Calculated properties

compound & space group & functional & total magnetic moment [μB per formula unit] \\
\hline
trigonal La$_2$Be$_{31}$Si$_2$ & P$\bar{3}$ & r²SCAN & 0.00 \\